Simulation summary

a-Ge₂₆As₁₁Sb₃₃Te₃₀ | r²SCAN+rVV10 (remark: a learned potential made the glass) | density: 5.732 g/cm3 | Young modulus: 31.368 GPa | mean coordination number ⟨r⟩: 3.070 | mean bond length ⟨d⟩: 2.723 Å | formation energy per atom: 0.080 eV/atom
Cd₂MgTe₃ (Cc, no. 9) | r²SCAN+rVV10 | density: 5.12 g/cm3 | energy relative to competing phases: 2 meV per atom | cohesive energy: 2.68 eV/atom
amorphous 57.5Al₂O₃·34.6SiO₂·7.9BaO | r²SCAN+rVV10 (remark: a learned potential made the glass) | density: 3.07 g/cm3
ZnAlPS (Pca21) | r²SCAN | density: 3.23 g/cm3 | energy relative to competing phases: 8 meV per atom | cohesive energy: 3.71 eV/atom
Tl2AgAl3Si3O12 (P63) | r²SCAN | density: 4.63 g/cm3 | energy relative to competing phases: 38 meV per atom | cohesive energy: 5.76 eV/atom
SnSc₂SbTe₂ (P4̄m2, no. 115) | r²SCAN+rVV10 | density: 6.48 g/cm3 | energy relative to competing phases: 97 meV per atom | cohesive energy: 4.24 eV/atom | N(E_F): 0.37 per eV per atom
Pt₇Ba₃B₂ (R3̄m, no. 166) | r²SCAN | density: 13.44 g/cm3 | energy relative to competing phases: -7 meV per atom | cohesive energy: 5.61 eV/atom | N(E_F): 0.21 per eV per atom
amorphous Ge28Sb5Se43Te24 | r²SCAN+rVV10 (remark: a learned potential made the glass) | density: 4.80 g/cm3
Rb2AgNbS4 (Fddd) | r²SCAN | density: 3.44 g/cm3 | energy relative to competing phases: -8 meV per atom | cohesive energy: 4.02 eV/atom
PdCaF₄ (I4/mcm, no. 140) | r²SCAN+rVV10 | density: 4.66 g/cm3 | energy relative to competing phases: 13 meV per atom | cohesive energy: 4.55 eV/atom [experiment: density = 4.58 g/cm³ (KBrF4 type, X-ray)]
Ru₈Al₈Sr₁₃Ba₃O₄₈ (R3m, no. 160) | r²SCAN | density: 6.00 g/cm3 | energy relative to competing phases: 9 meV per atom | cohesive energy: 5.66 eV/atom
Ta₃N₂ (Cm, no. 8) | r²SCAN | density: 15.43 g/cm3 | energy relative to competing phases: 51 meV per atom | cohesive energy: 7.80 eV/atom | N(E_F): 0.25 per eV per atom
amorphous Si71Ta29 oxide | a learned potential | density: 3.546 g/cm3 | atomic number density: 62.949 atoms/nm³ | mean coordination of the cations: 4.327
V₄₇AuN₂₄ (Cm, no. 8) | r²SCAN | density: 6.47 g/cm3 | energy relative to competing phases: 53 meV per atom | cohesive energy: 5.73 eV/atom | N(E_F): 0.55 per eV per atom
a-Ge₃₂Te₅₀S₁₈ | r²SCAN+rVV10 (remark: a learned potential made the glass) | density: 4.850 g/cm3 | Young modulus: 22.382 GPa | mean coordination number ⟨r⟩: 2.657 | mean bond length ⟨d⟩: 2.554 Å | formation energy per atom: -0.023 eV/atom
SrNaCsSi₄ (P2₁3, no. 198) | r²SCAN | density: 2.85 g/cm3 | energy relative to competing phases: 36 meV per atom | cohesive energy: 3.40 eV/atom